crystal  system  method  N(E) within ~0.4 eV of E_F [states/eV per atom]  spin polarization near the Fermi level [%]  highest spin moment of any atom [μB]
nickel  niobium on a lattice site, 1 of 27 replaced  OFR2  1.337  -57.68  0.634